Simulation summary

Compound, Space group, Method, Remark, Result
cubanite (CuFe2S3), #62, HSE06+D3, D3 may have made this false, unit cell volume 439.0 Å³; number of atoms in the cell 24
TaCu, P21/m, r2SCAN meta-GGA, -, unit cell volume 59.18 Å³; number of atoms in the cell 4
V5Pd, #65, DFT (PBEsol), -, cell volume (12 atoms) 157.8 Å³
KNaMn2O4, #31, r2SCAN+U+rVV10, -, unit cell volume 189.1 Å³; number of atoms in the cell 16
Mg11CdSb6N18, #1, r2SCAN meta-GGA, -, unit cell volume (Z = 1) 492.8 Å³
ZnBe2O3, #36, r2SCAN meta-GGA, -, volume of the unit cell 196.6 Å³; number of atoms in the cell 24; volume per atom 8.190 Å³
NbRu2Al, #221, PET-OMat-S (machine-learned potential), -, unit cell volume (Z = 4) 238.2 Å³
SrCa3S4, #65, r2SCAN+D3(BJ)-ATM, -, unit-cell volume 382.0 Å³; number of formula units Z 2
β-PtO2, -, r2SCAN meta-GGA, -, unit cell volume (6 atoms) 64.77 Å³
Hf2C, #162, SOGGA11, -, cell volume V (Z = 3) 150.0 Å³
ScCu2GaO4, #164, SevenNet-l3i5+D3(BJ) (machine-learned potential), -, cell volume 95.09 Å³; number of atoms in the cell 8
Ti2N2O, Fmmm, DFT-LDA, -, cell volume 272.4 Å³; number of atoms in the cell 20; volume per atom 13.62 Å³
YScO2, #166, MACE-MPA-0 (machine-learned potential), -, unit cell volume (hexagonal axes) 207.7 Å³; number of atoms in the cell 12; volume per atom 17.30 Å³
GeSi4C5, #156, r2SCAN meta-GGA, -, unit cell volume 106.4 Å³; number of atoms in the cell 10
InGa5Te3Se3, Cm, r2SCAN+D3(BJ), -, unit-cell volume (Z = 2) 686.7 Å³
PtPd2Te3Se3, #156, DFT (PBEsol), -, volume of the conventional unit cell 193.8 Å³; number of atoms in the cell 9
Ni(SH)Br, #31, r2SCAN+rVV10, -, unit cell volume 126.2 Å³; number of formula units Z 2
Sr2CaWO6, P21/c, RPBE, -, unit cell volume 293.2 Å³; number of atoms in the cell 20
Mg2SnGeAs2P2, #5, SCAN+rVV10, -, conventional cell volume 392.4 Å³; number of formula units Z 2
Ti4CAs2N, #164, r2SCAN+SOC, -, volume of the conventional unit cell (8 atoms) 104.4 Å³; volume per atom 13.05 Å³
Cu3SbSe4, #42, r2SCAN meta-GGA, -, conventional cell volume 724.8 Å³; number of atoms in the cell 32
Mn5Ge, Cmmm, r2SCAN meta-GGA, -, cell volume 177.0 Å³; number of formula units Z 2
CSi7, Cm, r2SCAN meta-GGA, -, volume of the unit cell (Z = 2) 276.9 Å³
La2PbZrO6, #146, r2SCAN meta-GGA, -, "unit cell volume (hexagonal axes, Z = 3) 489.7 Å³"